DFT results

ZnMoO4 (zinc molybdate) (space group #88), at 12 GPa | GGA-PBEsol | lowest optical phonon at the zone centre (negative if imaginary): -56.47 cm⁻¹
BaSr3Ni4Si4 (space group #107), +0.75% biaxial strain in the (100) plane | GGA-PBEsol | computed band gap: 0.00 eV
ScAlGe (space group #63) | r²SCAN | resistivity at 300 K of a square wire 8 nm wide in r2SCAN, with any correction for spin-orbit coupling: 30.9 μΩ cm | Drude lifetime of the electrons at 300 K in r2SCAN, with any correction for spin-orbit coupling: 14.3 fs | phonon-limited resistivity at 77 K by Ziman's formula in r2SCAN, with any correction for spin-orbit coupling: 2.40 μΩ cm | plasma energy in r2SCAN, with any correction for spin-orbit coupling: 4.07 eV | rise of the phonon-limited resistivity with temperature at 300 K in r2SCAN, with any correction for spin-orbit coupling: 0.381 % per K | ratio of the highest to the lowest resistivity by direction in r2SCAN, with any correction for spin-orbit coupling: 1.88
ordered ZnTe0.5Se0.5 (space group #160), tellurium interstitial (Te(i)), in the growth that favours it most | r²SCAN+rVV10 with HSE06 band edges | formation energy with Fermi level at valence band top (charge +2): 2.76 eV | formation energy with Fermi level at valence band top (charge +1): 2.44 eV